Fe2Al3 (I4/mmm) was studied in MEAM (force field), where its volume of the unit cell (Z = 2) equals 132.5 Å³.
Ca4SmO(BO3)3 (Cm) was studied in r2SCAN meta-GGA, where its unit cell volume equals 453.2 Å³, its number of atoms in the cell equals 36 and its volume per atom equals 12.59 Å³.
Within PBE+U, TiSiO4 (P4_122) is found to have a unit cell volume of 500.6 Å³ and a number of formula units Z of 4.
Within DFT (PBE), V5B4S4 (P2/m) is found to have a cell volume (Z = 1) of 150.2 Å³ and a volume per atom of 11.55 Å³.
Within r2SCAN meta-GGA, Sc3Ag (Imma) is found to have a cell volume of 356.3 Å³ and a number of atoms in the cell of 16.
Within r2SCAN+U, La2Ni2O5 (C2/c) is found to have a cell volume V of 458.3 Å³ and a number of atoms in the cell of 36.
Ag6Co (R-3) was studied in EAM (force field), where its unit-cell volume (hexagonal axes) equals 341.3 Å³ and its number of atoms in the cell equals 21.
Within PET-OMat-S (machine-learned potential), CoAg (P-6m2) is found to have a cell volume (2 atoms) of 29.10 Å³ and a volume per atom of 14.55 Å³.